At the HSE06+SOC level, n-type conduction in Ba₂OI₂ in No. 72 shows a Seebeck coefficient α for a doping density of 1e+18/cm³ at room temperature of -413 μV/K, a Seebeck coefficient α for a doping density of 1e+19/cm³ at room temperature of -221 μV/K and a Seebeck coefficient α for a doping density of 1e+20/cm³ at room temperature of -72 μV/K.
According to r2SCAN with HSE06 band edges, a C vacancy in Al₅C₃N in No. 186 (Wyckoff position 2b at (1/3, 2/3, 0.98)) (remark: further charges may be stable) has a (+2/+1) CTL above the VBM of 1.33 eV, a (+2/+1) CTL below the CBM of 0.30 eV, a (+1/0) CTL above the VBM of 1.57 eV and a (+1/0) CTL below the CBM of 0.06 eV.
At the r²SCAN level, Ga5Al3GeO14 in Cm shows a modulus of elasticity in shear of 94 GPa and a Young's modulus (Y) of 241 GPa.
According to r²SCAN, Zn₂Be₁₁S₁₂ in No. 5 has a modulus of elasticity in shear of 50 GPa and a Young's modulus (Y) of 124 GPa.
At the r2SCAN+rVV10 level, C₁₄H₃₀N₈O₄Pt in No. 2 shows a N 2p electron count per atom (filled states) of 3.6, a normalized first moment of the occupied N 2p projected density of states about the VBM of -5.49 eV, a H 1s electron count per atom (filled states) of 0.6 and a normalized first moment of the occupied H 1s projected density of states about the VBM of -6.26 eV.
According to r2SCAN+rVV10, C₃H₃O₃N₂Br in No. 11 has an energy above the hull (EAH) of 672 meV/atom, an atomization energy per atom of 4.22 eV/atom and a theoretical density of 2.36 g/cc.
According to derived from a search for surface states (r2SCAN), Ga₂Ge₂O₇ in No. 15 (remark: may differ on a face or cut of like energy) has a fraction of the bulk semilocal band gap retained at the surface of 89 %.
At the r²SCAN level, Y₃PtGa₃Ge₂ in No. 189 shows a Vzz(Ge) of -13.0 ×10²¹ V/m², a ηQ(Ge) of 0.00, a magnitude of e²qQ/h at the Ge site of 61.5 MHz and a Ge NQR frequency ν_NQR (highest line) of 10.2 MHz.